CuKS3Th (space group Cmcm) | SevenNet-0 (machine-learned potential) | conventional cell volume: 612.3 Å³ | number of formula units Z: 4
AsTl (space group P4/nmm) | rev-vdW-DF2 | conventional cell volume: 102.8 Å³ | number of atoms in the cell: 4 | volume per atom: 25.70 Å³
ordered In0.5Al0.5P0.5Sb0.5 (space group R3m) | r²SCAN | conventional cell volume (hexagonal axes): 327.8 Å³ | number of atoms in the cell: 12
AlMnSn (space group I4mm) | HISS | conventional cell volume (6 atoms): 88.36 Å³